Zr4RuZn3 (space group P4/mmm, tetragonal)
functional: DFT-r2SCAN
average volume of zirconium atoms by Bader partitioning: 15.7 Å^3
average volume of ruthenium atoms by Bader partitioning: 22.9 Å^3
average volume of zinc atoms by Bader partitioning: 19.6 Å^3

La2(C3H2O6)3·6H2O (space group R32, rhombohedral)
functional: r²SCAN+rVV10
average volume of lanthanum atoms by Bader partitioning: 17.3 Å^3
average volume of hydrogen atoms by Bader partitioning: 1.7 Å^3
average volume of carbon atoms by Bader partitioning: 4.7 Å^3
average volume of oxygen atoms by Bader partitioning: 16.3 Å^3

Sn2VF6 (space group P-3m1)
functional: r²SCAN+U
average volume of tin atoms by Bader partitioning: 21.5 Å^3
average volume of vanadium atoms by Bader partitioning: 10.9 Å^3
average volume of fluorine atoms by Bader partitioning: 14.4 Å^3

Ba4Bi3O10 (space group I4/mmm, tetragonal)
functional: DFT-r2SCAN
average volume of barium atoms by Bader partitioning: 25.0 Å^3
average volume of bismuth atoms by Bader partitioning: 14.1 Å^3
average volume of oxygen atoms by Bader partitioning: 15.4 Å^3